BeSe4Zn3 in I-42m, conduction-band electrons by r²SCAN + SOC -> thermopower S with 1e+18 carriers/cm³ at 600 K -352 μV/K, thermopower S with 1e+19 carriers/cm³ at 600 K -168 μV/K, thermopower S with 1e+20 carriers/cm³ at 600 K -52 μV/K
Fe5Li7O12 in C2 by r²SCAN+U -> distance to the convex hull 16 meV per atom, ρ 4.15 g cm⁻³